Task: estimate the r2SCAN result for Co₂NbP [Pnma].
Answer: orbital-resolved DOS at E_F for Nb 4d (eV⁻¹ per Nb atom) 0.56, orbital-resolved DOS at E_F for Co 3d (eV⁻¹ per Co atom) 0.68 and orbital-resolved DOS at E_F for P 3p (eV⁻¹ per P atom) 0.12

Q: What does r2SCAN give for Au₂NiCa₈ [C2/m]?
A: The orbital-resolved DOS at E_F for Ca 3d (eV⁻¹ per Ca atom) is 0.47, the orbital-resolved DOS at E_F for Ni 3d (eV⁻¹ per Ni atom) is 0.17 and the orbital-resolved DOS at E_F for Au 5d (eV⁻¹ per Au atom) is 0.028.

Task: estimate the r2SCAN result for Sn₂MoTi₅ [I4/mmm].
Answer: orbital-resolved DOS at E_F for Ti 3d (eV⁻¹ per Ti atom) 1.07, orbital-resolved DOS at E_F for Mo 4d (eV⁻¹ per Mo atom) 0.27, orbital-resolved DOS at E_F for Sn 5s (eV⁻¹ per Sn atom) 0.011 and orbital-resolved DOS at E_F for Sn 5p (eV⁻¹ per Sn atom) 0.16

Task: estimate the r2SCAN result for NiZrHfSi₂ [C2/m].
Answer: orbital-resolved DOS at E_F for Hf 5d (eV⁻¹ per Hf atom) 0.97, orbital-resolved DOS at E_F for Zr 4d (eV⁻¹ per Zr atom) 0.93, orbital-resolved DOS at E_F for Ni 3d (eV⁻¹ per Ni atom) 0.54 and orbital-resolved DOS at E_F for Si 3p (eV⁻¹ per Si atom) 0.16